{"formula": "Ba2Sr4PbSnO2", "sg": "P-4m2", "xc": "SevenNet-0+D3(BJ) (machine-learned potential)", "unit cell volume (Z = 1) [Å³]": 291.8}
{"formula": "YAg2Al2", "sg": "I4/mmm", "xc": "r²SCAN", "unit cell volume (10 atoms) [Å³]": 200.0}
{"formula": "SrH2Se2", "sg": "C2/m", "xc": "r2SCAN+D3(BJ)", "unit cell volume [Å³]": 244.4, "number of atoms in the cell": 10, "volume per atom [Å³]": 24.44}
{"formula": "Sc6Co2Ga", "sg": "Immm", "xc": "r²SCAN", "unit cell volume (36 atoms) [Å³]": 699.5, "volume per atom [Å³]": 19.43}
{"formula": "WSe3", "sg": "P6/mmm", "xc": "PET-MAD-S 1.6 (machine-learned potential)", "unit cell volume (Z = 3) [Å³]": 374.3}
{"formula": "Ba2ZrNbO6", "sg": "P4/mmm", "xc": "GGA-PBE", "unit cell volume [Å³]": 145.6, "number of formula units Z": 1}
{"formula": "Y5AlSi6O21", "sg": "P1", "xc": "PBE0", "unit cell volume (Z = 1) [Å³]": 401.6}
{"formula": "BiP", "sg": "P63mc", "xc": "r²SCAN", "unit cell volume (Z = 2) [Å³]": 112.9}
{"formula": "RaIrPtSe4O2", "sg": "C2", "xc": "r²SCAN", "unit cell volume (18 atoms) [Å³]": 413.3, "volume per atom [Å³]": 22.96}
{"formula": "Rb4Li4Te3Se", "sg": "I4mm", "xc": "PET-OMat-S (machine-learned potential)", "unit cell volume [Å³]": 759.4, "number of atoms in the cell": 24}
{"formula": "Cs2WOF5", "sg": "I4mm", "xc": "r2SCAN+U", "unit cell volume [Å³]": 385.6, "number of atoms in the cell": 18}
{"formula": "SbSO", "sg": "I4/mmm", "xc": "AM05", "unit cell volume [Å³]": 210.3, "number of atoms in the cell": 12}
{"formula": "AgTlTe", "sg": "Pnma", "xc": "DFT-LDA", "unit cell volume [Å³]": 316.9, "number of atoms in the cell": 12, "volume per atom [Å³]": 26.41}
{"formula": "ScKF4", "sg": "P4/mmm", "xc": "MS-PBEl", "unit cell volume (6 atoms) [Å³]": 85.27}
{"formula": "LaOs2", "sg": "P6_3/mmc", "xc": "rev-vdW-DF2", "unit cell volume [Å³]": 228.8, "number of atoms in the cell": 12}
{"formula": "CaFeO2", "sg": "P2_1/m", "xc": "r2SCAN+U", "unit cell volume (Z = 2) [Å³]": 95.92, "volume per atom [Å³]": 11.99}